First-principles data

PBEsol gives Fe₂RuNi in #166 a unit cell volume (hexagonal axes, 12 atoms) of 139.1 Å³.
PBEsol gives CdSnP₂ chalcopyrite a unit cell volume (Z = 4) of 401.4 Å³.